According to r²SCAN+rVV10, harmonic, Ba2La2Se5 [Cmce] has a highest phonon frequency from r2SCAN with van der Waals corrections of 212 cm⁻¹, a r²SCAN-calculated S_vib at 298 K of 383.4 J/(mol K) and a most negative vibrational frequency with the r2SCAN meta-GGA (0 if all frequencies are real) of 0 cm⁻¹. At the r²SCAN+rVV10 level, C2H8ONI [P-1, #2] shows a S_vib(50 K) of 29 J/(mol K), a S_vib(100 K) of 66 J/(mol K), a S_vib(200 K) of 124 J/(mol K), a S_vib(298 K) of 165 J/(mol K), a S_vib(600 K) of 270 J/(mol K) and a S_vib(1000 K) of 378 J/(mol K). According to r2SCAN, HfPt2Zn3 [P6/mmm, #191] has an energy above hull (E_hull) of 69 meV atom⁻¹, a crystal binding energy relative to isolated atoms of 4.34 eV atom⁻¹, a density of states at the Fermi level of 0.56 per eV per atom, an unenhanced Sommerfeld coefficient γ of 7.98 mJ/(mol K²), a density of 13.35 g/cm^3 and a formation energy per atom including spin-orbit coupling of -0.638 eV atom⁻¹. According to PBEsol+DMFT, AuNiTe2 [R-3m, #166] has an electronic specific heat coefficient of 7.120 mJ/(mol K²). At the r2SCAN level, Gd2Si2O7 [P21/c] shows a S_vib(50 K) of 13 J/(mol K), a S_vib(100 K) of 50 J/(mol K), a S_vib(200 K) of 126 J/(mol K), a S_vib(298 K) of 194 J/(mol K), a S_vib(600 K) of 346 J/(mol K) and a S_vib(1000 K) of 475 J/(mol K). According to PBEsol+DMFT, O4PdPtRb2 [C2, #5] (Amm2 atomic arrangement) has an electronic specific heat coefficient of 30.488 mJ/(mol K²). According to PBEsol+DMFT, the Co3Rh (311) surface [Pm-3m, #221] (4.3-Å-thick slab) has an electronic specific heat coefficient of 92.20 mJ/(mol K²). According to r2SCAN, BaCu2S3SeSi [P1, #1] has a S_vib(50 K) of 44.0 J/(mol K), a S_vib(100 K) of 108.0 J/(mol K), a S_vib(200 K) of 206.4 J/(mol K), a S_vib(298 K) of 275.2 J/(mol K), a S_vib(600 K) of 406.4 J/(mol K) and a S_vib(1000 K) of 506.4 J/(mol K). At the r2SCAN level, PdSbTi6 [Pm-3, #200] shows an energy above hull (E_hull) of 4 meV atom⁻¹, a crystal binding energy relative to isolated atoms of 4.73 eV atom⁻¹, a density of states at the Fermi level of 0.75 per eV per atom, an unenhanced Sommerfeld coefficient γ of 14.16 mJ/(mol K²), a density of 6.37 g/cm^3 and a formation energy per atom including spin-orbit coupling of -0.388 eV atom⁻¹. According to PET-MAD, harmonic, on a structure that the potential relaxed and DFT didn't, calcium zirconium selenide (CaZrSe3) [P2/m, #10] has an upper-to-lower edge frequency ratio of the lowest phonon band gap (machine-learning potential, 1 if no gap) of 1, a zero-point vibrational energy (ZPVE) from a machine-learning interatomic potential of 27.0 meV atom⁻¹ and a vibrational entropy at 298 K by a learned potential of 184.0 J/(mol K). At the r2SCAN level, Pt12Sn3V [P4/mmm, #123] shows an energy above hull (E_hull) of 4 meV atom⁻¹, a crystal binding energy relative to isolated atoms of 5.59 eV atom⁻¹, a density of states at the Fermi level of 0.38 per eV per atom, an unenhanced Sommerfeld coefficient γ of 14.4 mJ/(mol K²), a density of 17.89 g/cm^3 and a formation energy per atom including spin-orbit coupling of -0.387 eV atom⁻¹. According to r2SCAN, IrO6Sr2Zr [Fm-3m, #225] has an energy above hull (E_hull) of 10 meV atom⁻¹, a crystal binding energy relative to isolated atoms of 6.06 eV atom⁻¹, a density of states at the Fermi level of 0.30 per eV per atom, an unenhanced Sommerfeld coefficient γ of 7.1 mJ/(mol K²), a density of 7.00 g/cm^3 and a formation energy per atom including spin-orbit coupling of -2.731 eV atom⁻¹. At the r2SCAN level, NiP2V3 [Pm, #6] shows an energy above hull (E_hull) of 17 meV atom⁻¹, a crystal binding energy relative to isolated atoms of 5.08 eV atom⁻¹, a density of states at the Fermi level of 0.64 per eV per atom, an unenhanced Sommerfeld coefficient γ of 9.06 mJ/(mol K²) and a density of 6.29 g/cm^3. At the PET-OMAD-S (machine-learned potential) level, HfTe [P-6m2, #187] shows a minimum optical phonon frequency ω_min at the Γ point (imaginary modes negative) of 188.7 cm⁻¹, an average linear CTE at 300 K of 8.479 ppm/°C, a Gruneisen gamma at 300 K of 1.605, a C_p at 300 K of 48.58 J/(mol K) and an entropy at 298.15 K of 75.40 J/(mol K). According to r2SCAN, Rh2Si2Y [I4/mmm, #139] has an energy above hull (E_hull) of 0.0 meV atom⁻¹, a crystal binding energy relative to isolated atoms of 6.06 eV atom⁻¹, a density of states at the Fermi level of 0.45 per eV per atom, an unenhanced Sommerfeld coefficient γ of 5.25 mJ/(mol K²) and a density of 7.17 g/cm^3. At the r2SCAN level, uranium diarsenide (UAs2) [P4/nmm, #129] shows an energy above hull (E_hull) of 0.0 meV atom⁻¹, a crystal binding energy relative to isolated atoms of 4.62 eV atom⁻¹, a density of states at the Fermi level of 0.46 per eV per atom, an unenhanced Sommerfeld coefficient γ of 3.24 mJ/(mol K²), a density of 9.80 g/cm^3 and a formation energy per atom including spin-orbit coupling of -0.909 eV atom⁻¹. Experiment gives it a Sommerfeld coefficient of 5.7 mJ/(mol K²) (powder, adiabatic calorimetry) and a formation enthalpy of -252 kJ/mol (298 K). According to r2SCAN, Ca2Pd5Al2Sn [P4/mbm] has an energy above hull (E_hull) of 103 meV atom⁻¹, a crystal binding energy relative to isolated atoms of 4.26 eV atom⁻¹, a density of states at the Fermi level of 0.43 per eV per atom, an unenhanced Sommerfeld coefficient γ of 10.0 mJ/(mol K²), a density of 7.13 g/cm^3 and a formation energy per atom including spin-orbit coupling of -0.747 eV atom⁻¹. According to r²SCAN+rVV10, CrHf3Se8 [R-3m, #166] has an energy above hull (E_hull) of 50 meV atom⁻¹, a crystal binding energy relative to isolated atoms of 5.07 eV atom⁻¹, a density of states at the Fermi level of 0.35 per eV per atom, an unenhanced Sommerfeld coefficient γ of 9.7 mJ/(mol K²), a density of 6.86 g/cm^3 and a formation energy per atom including spin-orbit coupling of -1.286 eV atom⁻¹. According to PBEsol+DMFT, OPRuY [P4/nmm, #129] (+1% (001) biaxial strain) has an electronic specific heat coefficient of 3.924 mJ/(mol K²). According to r2SCAN, Cr3InNi12 [P4/mmm, #123] has an energy above hull (E_hull) of 38 meV atom⁻¹, a crystal binding energy relative to isolated atoms of 4.28 eV atom⁻¹, a density of states at the Fermi level of 0.98 per eV per atom, an unenhanced Sommerfeld coefficient γ of 36.8 mJ/(mol K²) and a density of 8.90 g/cm^3. According to r2SCAN, GeLa2Pd [Amm2, #38] has an energy above hull (E_hull) of 33 meV atom⁻¹, a crystal binding energy relative to isolated atoms of 4.86 eV atom⁻¹, a density of states at the Fermi level of 0.33 per eV per atom, an unenhanced Sommerfeld coefficient γ of 3.16 mJ/(mol K²) and a density of 7.08 g/cm^3. According to r2SCAN, B3HfNi [Cmcm, #63] has an energy above hull (E_hull) of 97 meV atom⁻¹, a crystal binding energy relative to isolated atoms of 6.56 eV atom⁻¹, a density of states at the Fermi level of 0.27 per eV per atom, an unenhanced Sommerfeld coefficient γ of 3.20 mJ/(mol K²), a density of 9.67 g/cm^3 and a formation energy per atom including spin-orbit coupling of -0.644 eV atom⁻¹. According to PBEsol, NiAs-type BiRh has an entropy at 298.15 K of 86.48 J/(mol K). At the r2SCAN level, Al2Ca3Ir2 [Pbcm, #57] shows an energy above hull (E_hull) of 30 meV atom⁻¹, a crystal binding energy relative to isolated atoms of 4.57 eV atom⁻¹, a density of states at the Fermi level of 0.42 per eV per atom, an unenhanced Sommerfeld coefficient γ of 7.00 mJ/(mol K²), a density of 5.89 g/cm^3 and a formation energy per atom including spin-orbit coupling of -0.600 eV atom⁻¹.